Calculated properties

Compound  Space group  Method  Result
GeSiC  P3m1  DFT (PBEsol)  unit cell volume 83.03 Å³; number of atoms in the cell 6
Rb2TiTeS2  C2/m  HSEsol  unit cell volume 770.4 Å³; number of formula units Z 4
KSr7Al4Nb4O24  P-43m  r2SCAN meta-GGA  unit cell volume (40 atoms) 472.8 Å³
In3P2As  Cm  r2SCAN meta-GGA  unit cell volume (24 atoms) 638.5 Å³; volume per atom 26.60 Å³